Na₃MoO₄Cl [P4/nmm, tetragonal]; RPBE; unit cell volume (18 atoms) 332.8 Å³
TiSnSe [P4/nmm]; PBEsol; unit cell volume 118.1 Å³; number of atoms in the cell 6